Computed values

Crystal	Space group	Case	Theory	Remark	Result
YBe3O3F3	R3, No. 146	temperature: 300, grain: 20	Boltzmann equation in r²SCAN	-	average κL at 300 K (BTE, r2SCAN) 9.68 W/m-K; smallest principal value of the lattice thermal conductivity tensor at 300 K from the Boltzmann transport equation with r²SCAN 6.66 W/m-K; ratio of κL in the most conductive direction to that in the least conductive at 300 K (Boltzmann transport, r²SCAN) 1.68; average frequency-normalised phonon linewidth at 300 K (Boltzmann transport, r2SCAN) 1.39 %; Wigner coherence term as a fraction of the total lattice thermal conductivity at 300 K (r2SCAN, Boltzmann transport) 3.88 %; direction-averaged κL (r2SCAN, 300 K, 20 nm grains) 5.2 W/m-K
Ti2Zn2Al	Cmmm, No. 65	-	r2SCAN	the magnetic order is undecided	maximum on-site magnetic moment 0.68 Bohr magnetons; saturation magnetization 0.26 T; magnitude of the spin polarization at the Fermi level 2 %; energy change from FM to the most stable non-FM ordering 0.0 meV per magnetic atom
MgCd4O5	R-3m	-	r2SCAN	-	volume per atom 12.3 Å³/atom
GeTeSe	C2/m, No. 12	-	r²SCAN+rVV10	-	shortest Ge–Se bond length 2.41 angstrom; shortest Ge–Te bond length 2.62 angstrom
K2CaHgBr6	R3	-	HSE06	-	calculated bandgap energy 3.26 eV
Rb2PaPuO6	P4/mmm, No. 123	-	r2SCAN	-	calculated bandgap energy 0.95 eV
Ti4Cu2Ga5	P2/m, No. 10	-	r2SCAN	-	C11 233 GPa; C12 82.4 GPa; C13 73.2 GPa; C22 167 GPa; C23 84.5 GPa; C33 225 GPa
Zr3Nb2N5	C2/m, No. 12	-	HSE06	-	mean density of states in a window of roughly ±0.2 eV centred on EF 0.251 states/eV per atom
CaFe2Al9	P6/mmm, No. 191	-	r2SCAN	-	net magnetic moment μ 0.00 Bohr magnetons per atom
SrAlSi5O2N7	P1	-	r2SCAN	-	C11 298 GPa; C12 84.8 GPa; C13 61.1 GPa; C22 294 GPa; C23 131 GPa; C33 294 GPa
NdCoSb3	Pbcm, No. 57	-	r2SCAN	-	shortest Co–Sb bond length 2.56 angstrom; nearest-neighbour spacing d(Sb–Sb) 3.01 angstrom; shortest Nd–Sb bond length 3.22 angstrom
BaNi3Ag2	P6/mmm, No. 191	-	r2SCAN	-	shortest Ni–Ag bond length 2.62 angstrom; shortest Ba–Ag bond length 3.12 angstrom
HfRh6Sn	P4/mmm, No. 123	-	r2SCAN	-	calculated Eg^SOC 0.00 eV
NaCu2AmF8	I422, No. 97	-	r²SCAN+U	-	zz component of the Na electric-field-gradient tensor in its principal axis system 0.173 ×10²¹ V/m²; asymmetry parameter of the electric field gradient at Na 0.00; absolute value of the nuclear quadrupole coupling constant of sodium 0.436 MHz; highest nuclear quadrupole resonance frequency of sodium 0.218 MHz; zz component of the Cu electric-field-gradient tensor in its principal axis system -16.1 ×10²¹ V/m²; asymmetry parameter of the electric field gradient at Cu 0.06
cubic RuAl(111) on top of monoclinic ScAl3N4(010) [wurtzite (11-20)]	-	-	r²SCAN+rVV10	this method failed a lab check: work of separation	work per unit area to separate the interface into two free surfaces 2.68 J m⁻²
LaNbO4	P2/c, No. 13	-	r2SCAN	-	root-mean-square displacement of La along one axis at 0 K 0.032 angstrom; root-mean-square displacement of Nb along one axis at 0 K 0.033 angstrom; root-mean-square displacement of O along one axis at 0 K 0.058 angstrom